Calculated properties

| Crystal | Symmetry | Theory | Result |
|---|---|---|---|
| wurtzite aluminium nitride | P6<sub>3</sub>mc | GGA-PBEsol | volume of the conventional unit cell 41.85 Å³; number of atoms in the cell 4 |
| hexagonal lanthanum tribromide | - | DFT-LDA | volume of the unit cell (Z = 2) 232.4 Å³; volume per atom 29.05 Å³ |
| Li<sub>2</sub>AuGa | F-43m | optB88-vdW | volume of the conventional unit cell 244.0 Å³; number of atoms in the cell 16 |
| Ba2Sn3O8 | C2/m | HSE06 hybrid DFT | volume of the conventional unit cell 419.4 Å³; number of formula units Z 2 |
| Pt<sub>2</sub>RhCu<sub>9</sub> | P4/mmm | GGA-PBEsol | unit cell volume 147.6 Å³; number of atoms in the cell 12 |
| MgZn2O3 | Cmc21 | GGA-PBE | unit cell volume 294.6 Å³; number of formula units Z 4 |
| BaAg<sub>2</sub>GeSe<sub>4</sub> | I222 | r2SCAN meta-GGA | unit cell volume (Z = 2) 434.1 Å³ |
| LiCuB<sub>2</sub>Se<sub>4</sub> | I-4 | r2SCAN meta-GGA | unit cell volume (16 atoms) 275.7 Å³; volume per atom 17.23 Å³ |
| hexagonal-diamond germanium | P6<sub>3</sub>/mmc | GGA-PBEsol | cell volume V (4 atoms) 91.29 Å³ |
| La<sub>2</sub>Sn<sub>2</sub>O<sub>7</sub> (lanthanum stannate) | Fd-3m | r2SCAN meta-GGA | unit cell volume 1236 Å³; number of formula units Z 8 |
| KNO<sub>2</sub> (potassium nitrite) | Cm | r2SCAN meta-GGA | cell volume V (Z = 2) 144.6 Å³ |
| trechmannite AgAsS<sub>2</sub> | - | r2SCAN meta-GGA | conventional cell volume (hexagonal axes, Z = 18) 1589 Å³; volume per atom 22.07 Å³ |
| NiGeS | Pmn2<sub>1</sub> | r²SCAN+rVV10 | unit cell volume 90.00 Å³; number of formula units Z 2; volume per atom 15.00 Å³ |
| Ti<sub>2</sub>CN | C2/m | GGA-PBEsol | unit cell volume (16 atoms) 153.5 Å³ |
| TiVGe2 | Pmmm | GGA-PBEsol | conventional cell volume (Z = 1) 58.84 Å³ |
| Cr<sub>3</sub>BO<sub>6</sub> | Pnma | r2SCAN meta-GGA | unit-cell volume (40 atoms) 366.0 Å³ |
| MoB<sub>2</sub> (molybdenum diboride) | P6<sub>3</sub>/mmc | r²SCAN-L | volume of the conventional unit cell 110.2 Å³; number of formula units Z 4 |
| Ca<sub>2</sub>NiCoN<sub>2</sub> | Pmmm | r2SCAN meta-GGA | unit cell volume 88.62 Å³; number of formula units Z 1; volume per atom 14.77 Å³ |
| Sr<sub>6</sub>Mg<sub>3</sub>Zn<sub>2</sub>Cu | Cmmm | r2SCAN meta-GGA | unit cell volume (Z = 2) 776.9 Å³; volume per atom 32.37 Å³ |
| Pb<sub>3</sub>Ge<sub>2</sub>O<sub>10</sub> | C2/m | r2SCAN meta-GGA | cell volume 360.0 Å³; number of formula units Z 2 |
| TaW3 | Fm-3m | r2SCAN meta-GGA | volume of the conventional unit cell 260.8 Å³; number of atoms in the cell 16 |
| W<sub>4</sub>MoCr<sub>5</sub> | P4/mmm | r2SCAN meta-GGA | volume of the conventional unit cell (10 atoms) 136.2 Å³ |
| Ho<sub>2</sub>Fe<sub>17</sub>C<sub>3</sub> | R-3m | GGA-PBE | unit cell volume (hexagonal axes, 66 atoms) 798.6 Å³ |
| NiPd<sub>3</sub>GeSi<sub>3</sub> | Pm | GGA-PBEsol | cell volume V (8 atoms) 113.7 Å³ |
| SrZnGe<sub>2</sub>O<sub>6</sub> | R-3 | MACE-MPA-0 (machine-learned potential) | unit cell volume (hexagonal axes) 410.4 Å³; number of formula units Z 3 |
| RaNiO(O<sub>2</sub>) | Cmc2<sub>1</sub> | r²SCAN+U | cell volume 338.4 Å³; number of formula units Z 4 |
| RbKAuAs | P21/m | BEEF-vdW | volume of the conventional unit cell 269.4 Å³; number of formula units Z 2 |
| TaVO<sub>5</sub> | P4/n | PET-OMAD-S (machine-learned potential) | volume of the conventional unit cell (Z = 2) 184.3 Å³; volume per atom 13.16 Å³ |
| Fe<sub>2</sub>LuSi<sub>2</sub> | I4/mmm | LAK | conventional cell volume 144.9 Å³; number of formula units Z 2 |
| Mg<sub>2</sub>Si (dimagnesium silicide) | Fm-3m | r²SCAN+rVV10 | unit cell volume (Z = 4) 253.3 Å³; volume per atom 21.11 Å³ |
| Ge<sub>2</sub>SbBiS<sub>5</sub> | P3m1 | optB88-vdW | cell volume (Z = 1) 210.7 Å³ |
| CaFe<sub>4</sub>Au<sub>3</sub>O<sub>12</sub> | Im-3 | r2SCAN meta-GGA | unit cell volume (40 atoms) 428.0 Å³; volume per atom 10.70 Å³ |